First-principles data

Ti4NbZr3Ge4 (space group Amm2, orthorhombic) by PET-OMat-S (machine-learned potential) => shear sound speed (polycrystalline) 3.157 km s⁻¹, Debye temperature ΘD from the average sound velocity 401.7 K
LiBr·2H2O (space group P21/c, monoclinic) by r²SCAN+rVV10 => E_hull 0.0 meV atom⁻¹, cohesive energy Ec 3.54 eV atom⁻¹, mass per unit volume 2.39 g cm⁻³
Zn2AlO2N (space group Cmc21) by DD-RSH-CAM with spin-orbit coupling => calculated electronic band gap 4.4 eV
C13H9NOS (space group P21, monoclinic) by r²SCAN+rVV10 => E_hull 198 meV atom⁻¹, cohesive energy Ec 5.33 eV atom⁻¹, mass per unit volume 1.55 g cm⁻³
chalcopyrite magnesium silicon arsenide (space group I-42d, tetragonal), Va_As by r²SCAN with HSE06 band edges => transition level ε(3+/2+) measured from the VBM 0.04 eV, transition level ε(3+/2+) measured down from the CBM 1.77 eV, transition level ε(2+/+) measured from the VBM 0.08 eV, transition level ε(2+/+) measured down from the CBM 1.73 eV, transition level ε(+/0) measured from the VBM 0.68 eV, donor ionization energy (+/0) 1.12 eV
W3Se2Te4 (space group P3m1, trigonal), +1.6% uniaxial strain along [1-100], other dimensions held by SCAN (remark: doubtful: the gap is so narrow that the bands may be inverted) => directionally averaged hole effective mass (harmonic mean) 0.581 m₀
InCdCa2 (space group P4/mmm, tetragonal) by rev-vdW-DF2 (remark: doubtful: it includes the strain energy of another functional's geometry) => formation energy -0.5 eV atom⁻¹
PuThTl2Se4 (space group P2/m, monoclinic) by r²SCAN+rVV10 => avg. Bader vol. (Tl) 31.5 Å3, avg. Bader vol. (Th) 22.7 Å3, avg. Bader vol. (Pu) 23.0 Å3, avg. Bader vol. (Se) 33.6 Å3